Calculated properties

[r2SCAN] Al4Sn3Ta3S20 (space group P1): volume of the conventional unit cell = 706.2 Å³, number of atoms in the cell = 30
[r2SCAN+U] orthorhombic CuYO3 (space group Pbcm): volume of the conventional unit cell (20 atoms) = 241.6 Å³
[PBEsol] CuTaO3 (space group R-3c): volume of the conventional unit cell (hexagonal axes) = 327.6 Å³, number of formula units Z = 6
[r2SCAN] orthorhombic Bi2GeO5 (space group Cmc21): volume of the conventional unit cell = 469.1 Å³, number of formula units Z = 4, volume per atom = 14.66 Å³